Calculated properties

Task: estimate the r2SCAN+rVV10 shifted to the HSE06 gap result for BaSn2Te3 (C2/c).
Answer: calculated onset above band gap 0.13 eV, onset of direct absorption at 10 per μm 1.64 eV, direct absorption at 589 nm 32 per μm and efficiency of an ideal solar cell 0.5 μm thick by direct absorption 29.9 %

Q: What does r2SCAN meta-GGA give for Ce4NS3Cl3(100) surface (Cmc21, no. 36) (top layer Cl (out of CeSCl), then CeS (out of CeSCl) and Ce2NSCl)?
A: The surface energy is 0.4 J/m2.

Task: estimate the r2SCAN meta-GGA result for ZnCo2S4 (Fd-3m).
Answer: mean phonon frequency (Zn) 158 cm-1, mean phonon frequency (Co) 265 cm-1 and mean phonon frequency (S) 310 cm-1

Q: What does r2SCAN+U give for AlFe2Li5O8 (C2, no. 5)?
A: The shear modulus is 98 GPa and the Young's modulus is 232 GPa.